Simulation summary

crystal	symmetry	system	functional	remark	result
Ti₈GeSi₇	P1̄	dilute As dopant	r²SCAN	it replaces Ge	heat of solution at saturation 0.66 eV; change of volume -0.4 Å³ per solute atom
VNb₃S₆	P6₃22	-	HSE	-	calculated band gap 0.1 eV
RhSb₃Se₃S₅	Cm	-	SevenNet-0 (machine-learned potential)	doubtful: it includes the strain energy of another functional's geometry	formation energy -0.2 eV per atom
Ga₂ZnCu₆	C2/m	-	r²SCAN	-	states at the Fermi level per eV per atom of its element (Cu 3d) 0.092; states at the Fermi level per eV per atom of its element (Zn 3d) 0.009; states at the Fermi level per eV per atom of its element (Ga 4s) 0.079; states at the Fermi level per eV per atom of its element (Ga 4p) 0.43
Sc2Ge2O5	P-3m1	-	GW (G0W0 from r2SCAN)	-	calculated band gap 1.6 eV
Al₃Ca	R3̄m	spin-orbit: if heavy	anisotropic Eliashberg theory in r2SCAN	-	superconducting temperature by anisotropic Eliashberg theory in r2SCAN, with any correction for spin-orbit coupling 1.3 K
InCa	I4/mmm	-	r²SCAN	-	phonon-limited resistivity at 300 K along the best direction in r2SCAN 14.18 μΩ cm; ratio of the highest to the lowest resistivity by direction in r2SCAN 2.90; phonon-limited resistivity at 77 K by Ziman's formula in r2SCAN 5.07 μΩ cm; rise of the phonon-limited resistivity with temperature at 300 K in r2SCAN 0.347 % per K; Drude lifetime of the electrons at 300 K in r2SCAN 11.6 fs; plasma energy in r2SCAN 4.09 eV
Ga₂Sr₃P₄	C2/c	C atom occupying a P lattice site (C(P)), 8f (0.16, 0.08, 0.58), growth conditions giving the lowest defect formation energy	r2SCAN with HSE06 band edges	-	formation energy with Fermi level at valence band top (charge +3) 2.95 eV; formation energy with Fermi level at valence band top (charge +2) 2.61 eV; formation energy with Fermi level at valence band top (charge 0) 2.81 eV; formation energy with Fermi level at valence band top (charge -1) 3.10 eV
Cu₃Ru₅	P6̄m2	at the lattice parameters of Ru₅Pt₃	PBEsol+SOC	-	density of states within about 0.2 eV of the Fermi level 0.806 states/eV per atom
V₄CrFe₃O₁₆	P2/m	-	r2SCAN+U	-	formation energy -2.1 eV per atom
Zn₃Au₃Ti₂	R3m	-	r²SCAN	-	absorption of a small sphere in water (400 to 700 nm) 13 μm²/μm³; absorption of a small sphere in water (700 to 1350 nm) 6.3 μm²/μm³
AuHf₆As₂	P6̄2m	-	GGA-PBEsol	-	volume 19 Å³ per atom